formula & symmetry & case & method & result \\
\hline
WS₂(0001) covered by CaPtO₃(010) & - & - & r²SCAN+rVV10 & work of interfacial separation 0.64 J/m^2; d_min (film–substrate) 2.81 Å; interfacial dipole -2.57 eV \\
ScMgIn₂ & P4/mmm, #123 & - & DFT (r2SCAN) & second-order elastic constant C11 119 GPa; second-order elastic constant C12 29.0 GPa; second-order elastic constant C13 40.6 GPa; second-order elastic constant C33 123 GPa; second-order elastic constant C44 47.7 GPa; second-order elastic constant C66 53.3 GPa \\
DyCoSn & Pnma & - & DFT (r2SCAN) & mean atoms-in-molecules (AIM) charge on Dy 1.47 e; mean atoms-in-molecules (AIM) charge on Co -0.57 e; mean atoms-in-molecules (AIM) charge on Sn -0.90 e \\
ordered Ba₀.₅Sr₀.₅Ag₂ & Immm, #71 & - & PET-OMat-S (machine-learned potential) & frequency of the lowest Γ-point optical mode (negative values denote imaginary frequencies) 17.77 cm⁻¹ \\
YFe₂Si₂(001) slab & I4/mmm, #139 & terminated by half a layer of Y, with Si beneath & DFT (r2SCAN) & WF 2.49 eV \\
Ba₂CdF₆ & P3̄m1, #164 & at the lattice parameters of Ba₂MgF₆ & DFT (PBEsol) & static dielectric constant κ 14.1 \\
LiNpTiS₄ & Imma, #74 & - & DFT (r2SCAN) & J_s 0.30 T; spin polarization P at the Fermi energy 100 % \\
Sc2PdIn & P4/mmm & - & DFT (r2SCAN) & scandium 3d density of states at the Fermi energy per eV per scandium atom 0.76; palladium 4d density of states at the Fermi energy per eV per palladium atom 0.22; indium 5s density of states at the Fermi energy per eV per indium atom 0.032; indium 5p density of states at the Fermi energy per eV per indium atom 0.36 \\